monoclinic Sc₂Te₃ [P2₁/m, no. 11], (101̄) surface plane, Te termination above Te and Sc, from the bulk band edges by r²SCAN+rVV10 => E_vac − E_VBM 5.13 eV